{"compound": "D03 Fe3Co(111) surface", "space_group": "Fm-3m", "method": "r2SCAN meta-GGA", "surface energy per unit area [J m⁻²]": 2.9}
{"compound": "Na2UTeO7", "space_group": "Ama2", "system": "holes", "method": "r2SCAN+SOC", "remark": "The holes are so heavy that they may hop rather than move in bands, which the calculation assumes", "maximum power factor divided by relaxation time at 300 K [×10¹⁰ W/(m K² s)]": 8.5, "maximum power factor divided by relaxation time at 600 K [×10¹⁰ W/(m K² s)]": 9.7, "maximum power factor divided by relaxation time at 900 K [×10¹⁰ W/(m K² s)]": 9.3}
{"compound": "paramontroseite vanadium dioxide", "system": "(010) in-plane biaxial strain of +2.4%, no out-of-plane cell relaxation", "method": "HSE06 hybrid DFT", "max. atomic spin moment ms [Bohr magnetons]": 0.897, "E_strained − E_unstrained [meV/atom]": 11.30, "average in-plane stress (tensile positive) [GPa]": 6.942}
{"compound": "Y2Fe5C4", "space_group": "Fmmm", "method": "r2SCAN meta-GGA", "DOS at the Fermi level [per eV per atom]": 0.49}
{"compound": "Y5Pd2In4", "space_group": "Pbam", "system": "(010) surface, ending in In over Y and, on the other side, ending in Y over In and Y", "method": "r2SCAN meta-GGA", "average surface energy [J m⁻²]": 1.23, "average of the principal surface stresses (mean of both faces, tension positive) [N/m]": 0.9}
{"compound": "triclinic tin monosulfide", "space_group": "P-1", "method": "r2SCAN+rVV10", "average second-order on-site IFC of Sn atoms [N/m]": 77, "average second-order on-site IFC of S atoms [N/m]": 81}
{"compound": "monoclinic Mg2CoN2", "space_group": "C2/m", "method": "r2SCAN meta-GGA", "mh* at 3° from [10−1] [m_e]": 5.3, "hole effective mass at 25° from the c* axis [m_e]": 13, "mh* along b [m_e]": 16}
{"compound": "orthorhombic V6Ru5Pt", "space_group": "Cmmm", "method": "r2SCAN meta-GGA", "plasma frequency ωp [eV]": 4.24, "square root of the mean-square Fermi velocity [×10⁵ m/s]": 3.16, "λ × ρ0 [×10⁻¹⁶ Ω m²]": 9.92, "plasma frequency along the direction where it is lowest [eV]": 3.82, "ħω_p (max) [eV]": 4.50, "product of resistivity and electron mean free path along the most favourable axis [×10⁻¹⁶ Ω m²]": 8.64}
{"compound": "rhombohedral ordered Sn0.5Ge0.5S0.5Te0.5", "space_group": "R3m", "method": "PBEsol0", "calculated band gap [eV]": 1.2}
{"compound": "B2 barium sulfide", "method": "r2SCAN+rVV10", "enthalpy of formation [eV/atom]": -2.3, "experimental value": "BaS (Fm-3m): formation enthalpy = -460 kJ/mol, or -2.38 eV/atom (298 K)"}
{"compound": "orthorhombic ordered Ba1.5Ca0.5Si", "space_group": "Ibam", "system": "substitutional N impurity at the Si site, under the most favorable growth conditions for the defect", "method": "r2SCAN with HSE06 band edges", "remark": "further charges may be stable", "E_form at the VBM (q = +1) [eV]": 1.43, "E_form at the VBM (q = 0) [eV]": 1.38, "E_form at the VBM (q = -1) [eV]": 2.26, "E_form at the VBM (q = -2) [eV]": 3.00}
{"compound": "monoclinic Ag3MnI2Cl6", "space_group": "C2/m", "method": "HSE06 hybrid DFT", "max. abs. magnetic moment per Mn atom (within atomic spheres) [Bohr magnetons]": 3.87, "max. abs. magnetic moment per I atom (within atomic spheres) [Bohr magnetons]": 0.30, "max. abs. magnetic moment per Ag atom (within atomic spheres) [Bohr magnetons]": 0.27, "max. abs. magnetic moment per Cl atom (within atomic spheres) [Bohr magnetons]": 0.11}
{"compound": "Pd5In3/GaSb(100) Schottky contact", "method": "r2SCAN with HSE06 band edges", "remark": "this method failed its lab check", "electron injection barrier [eV]": 0.31, "hole injection barrier [eV]": 0.22}
{"compound": "BeSnP2", "space_group": "I-42d", "method": "r2SCAN meta-GGA", "∂Eg/∂p [meV/GPa]": -22.6, "calculated bandgap volume deformation potential αV [eV]": 1.78, "calculated slope of the minimum direct gap vs. ln(V/V0) [eV]": 2.20, "modulus of hydrostatic compression [GPa]": 79.0}
{"compound": "triclinic ZnIn2Se3S", "space_group": "P1", "system": "mobile electrons", "method": "r2SCAN+SOC", "600 K Seebeck coefficient when doped to 1e+18 carriers per cubic centimeter [μV K⁻¹]": -357, "600 K Seebeck coefficient when doped to 1e+19 carriers per cubic centimeter [μV K⁻¹]": -174, "600 K Seebeck coefficient when doped to 1e+20 carriers per cubic centimeter [μV K⁻¹]": -56}
{"compound": "orthorhombic ScTe2", "space_group": "Immm", "method": "r2SCAN+rVV10", "L* (CIELAB colour)": 67, "CIELAB red-green coordinate a*": 1, "CIELAB yellow-blue coordinate b*": -6, "CIELAB chroma C*": 6}
{"compound": "orthorhombic SrCd4Sn2", "space_group": "Cmmm", "method": "r2SCAN meta-GGA", "volume [Å3/atom]": 26}
{"compound": "monoclinic Mg16Al12Sn", "space_group": "Cm", "method": "r2SCAN meta-GGA", "Al 3p projected DOS at the Fermi level (states/eV per Al atom)": 0.33, "Sn 5s projected DOS at the Fermi level (states/eV per Sn atom)": 0.14, "Sn 5p projected DOS at the Fermi level (states/eV per Sn atom)": 0.43}
{"compound": "Ag5Sn", "space_group": "C2/m", "system": "(010) surface, 8.8 Å film", "method": "DFT (PBEsol)", "calculated band gap [eV]": 0.0}
{"compound": "h-barium titanate", "system": "Ba self-interstitial", "method": "r2SCAN with HSE06 band edges", "remark": "The perfect crystal gains by a distortion that a defect or a carrier set off in another calculation, so it is probably unstable at 0 K, and these numbers are for the undistorted form", "number of unpaired electrons (q = +2)": 0.00, "number of unpaired electrons (q = +1)": 1}
{"compound": "triclinic K4PdP2S8", "space_group": "P-1", "method": "r2SCAN+SOC", "undoped Seebeck coefficient at 900 K in the density-of-states scattering model [μV K⁻¹]": -574}
{"compound": "tetragonal Ir3Ga2Al", "space_group": "P4/mmm", "method": "optB88-vdW", "softest optical mode frequency at q = 0 (negative if unstable) [cm⁻¹]": 58.24}
{"compound": "triclinic (CH6N3)(C3H2O5N5)·H2O", "space_group": "P-1", "method": "diffusion Monte Carlo on cohesion (with LDA's fixed nodes)", "E_coh (DMC) [eV/atom]": 4.19}
{"compound": "monoclinic HgAu2Se2", "space_group": "C2/m", "method": "r2SCAN+rVV10", "effective hole mass along a direction 5° from the a axis [m_e]": 0.17, "hole effective mass at 5° from the c* axis [m_e]": 1.3, "mh* along b [m_e]": 2.4}
{"compound": "hexagonal BaGeTeO6", "space_group": "P-6c2", "system": "mobile electrons", "method": "r2SCAN+SOC", "900 K Seebeck coefficient when doped to 1e+18 carriers per cubic centimeter [μV K⁻¹]": -556, "900 K Seebeck coefficient when doped to 1e+19 carriers per cubic centimeter [μV K⁻¹]": -359, "900 K Seebeck coefficient when doped to 1e+20 carriers per cubic centimeter [μV K⁻¹]": -175}
{"compound": "cubic Tl4Mg3MnF12", "space_group": "Im-3m", "method": "r2SCAN+U", "magnitude of ms(Mn) with SOC [Bohr magnetons]": 4.29, "net spin moment with SOC [μB per formula unit]": 5.00}
{"compound": "HfSnSi2O7", "space_group": "C2", "system": "Al on Si's site", "method": "r2SCAN with HSE06 band edges", "number of unpaired electrons (q = +1)": 0.00, "number of unpaired electrons (q = 0)": 1, "number of unpaired electrons (q = -1)": 0.00}
{"compound": "triclinic copper niobate", "space_group": "P-1", "method": "r2SCAN+U", "net magnetic moment μ [μ_B/atom]": 0.0}
{"compound": "rhombohedral RhTi3Se6", "space_group": "R-3", "method": "r2SCAN meta-GGA", "shear modulus G [GPa]": 48.4, "elastic modulus [GPa]": 119, "Poisson's coefficient ν": 0.23, "calculated density [g/cm³]": 6.03, "modulus of hydrostatic compression [GPa]": 72.9, "elastic anisotropy index Aᵁ": 0.07}
{"compound": "Sr2LaRuO6", "space_group": "R-3", "method": "r2SCAN meta-GGA", "maximum on-site magnetic moment [Bohr magnetons]": 1.62, "Js [T]": 0.00, "FM stabilisation energy against the most favourable competing order [meV per magnetic atom]": -31.1}
{"compound": "tetragonal Zr2AuAg", "space_group": "P4/mmm", "system": "in the Zr2AuZn lattice", "method": "vdW-DF3-opt2", "near-Fermi-level density of states (DOS, window half-width ≈ 0.2 eV) [states/eV per atom]": 1.057, "⟨vF⟩ [10⁵ m/s]": 4.368}
{"compound": "Ge2O3(SO4)", "space_group": "Pmn21", "method": "r2SCAN+rVV10 and r2SCAN", "Raman shift Δν̃ of the most intense peak [cm⁻¹]": 369, "percentage of the total Raman spectral area in the strongest line": 21, "Raman efficiency dS/dΩ of the most intense line [×10⁻⁹ per cm per sr]": 73, "sum of the scattering efficiencies of all Raman lines [×10⁻⁹ per cm per sr]": 340, "mean optical dielectric constant": 2.57}